| Formula | Functional | Remark | Result |
|---|---|---|---|
| dinickel silicide (100) [Pnma] on Zr3AlN(001) [Cmcm] | r2SCAN+rVV10 | - | work of separation (WoS) 4.09 J/m2; shortest distance across the interface 2.32 angstrom; ΔΦ (Ni2Si relative to Zr3AlN) 0.68 eV |
| PdCoO2(0001) [R-3m] on ScPt3(111) [Pm-3m] | r2SCAN+rVV10 | - | work of separation (WoS) 4.79 J/m2; shortest distance across the interface 2.74 angstrom; ΔΦ (PdCoO2 relative to ScPt3) -0.39 eV |
| dicalcium germanide (011) [Pnma] on dicalcium silicide (011) [Pnma], coincidence cell 3 | r2SCAN+rVV10 | - | work of separation (WoS) 1.83 J/m2; shortest distance across the interface 2.96 angstrom; interfacial dipole energy 0.0240 eV |
| P-6m2 NbN(10-10) on P212121 BaSiO3(001) | r2SCAN+rVV10 | this method failed a lab check: work of separation | work of separation (WoS) 0.947 J/m2 |